First-principles data

C10H10Br2N2Pd (C2/m) by r2SCAN+rVV10 => Br-site bond distance averaged over the first neighbor shell 2.469 Å